Computed values

1. tetragonal TaMo₃ (P4/mmm): PET-OMat-S (machine-learned potential) heat of formation -0.12 eV per atom
2. monoclinic In₂GaAsPSb (Pc), (2,2) superlattice: PBEsol heat of formation -0.12 eV per atom
3. hexagonal LaMn₂Pt₃ (P6/mmm): r2SCAN heat of formation -0.85 eV per atom
4. Sr2NiWO6 (I4/m): PBE heat of formation -2.31 eV per atom
5. cubic Hg₃Te₂Br₂ (I2₁3): r2SCAN+rVV10 heat of formation -0.41 eV per atom
6. ScCuBe4 (P6/mmm): r2SCAN heat of formation -0.22 eV per atom
7. HoAgSe2 (I41/amd): r2SCAN (remark: doubtful: it includes the strain energy of another functional's geometry) heat of formation -1.45 eV per atom
8. MgPoO3 (P63): r2SCAN heat of formation -1.79 eV per atom
9. monoclinic H₅O₂F (C2): r2SCAN+rVV10 heat of formation -1.24 eV per atom
10. rhombohedral MnFe₂TcO₆ (R32): r2SCAN+U heat of formation -1.77 eV per atom
11. La6AlInN2 (Fm-3m): PET-OMAD-S (machine-learned potential) heat of formation -0.81 eV per atom
12. hexagonal CaPtB (P-6m2): r2SCAN heat of formation -0.63 eV per atom
13. hexagonal zinc monoselenide (P6₃/mmc): r2SCAN+D3(BJ) heat of formation -0.52 eV per atom; vs measured: ZnSe (zincblende, F-43m): formation enthalpy -163.2 kJ/mol (300 K)
14. Na3Sr2TaO6 (C2/m): HSE06 heat of formation -2.48 eV per atom
15. trigonal Sr₃ZnSb₂O₉ (P-3m1): r2SCAN heat of formation -2.32 eV per atom
16. WMoSi (R3m): PBEsol heat of formation 0.14 eV per atom
17. tetragonal TlAlSe₂ (I4/mcm): r2SCAN heat of formation -0.89 eV per atom
18. rhombohedral La₂CoGaO₆ (R-3): PBEsol heat of formation -2.54 eV per atom
19. TlTaS3 (Cmc21): r2SCAN heat of formation -0.92 eV per atom
20. PaB2P2N7 (Pmn21): r2SCAN heat of formation -0.97 eV per atom
21. hexagonal TiSnO₄ (P6₃mc): LDA heat of formation -2.27 eV per atom
22. cubic TlRaCoF₆ (F-43m): r2SCAN+U heat of formation -2.82 eV per atom
23. cubic Li₂PdTl (F-43m): r2SCAN heat of formation -0.39 eV per atom
24. rhombohedral lead scandium tantalum oxide (R3): r2SCAN heat of formation -2.60 eV per atom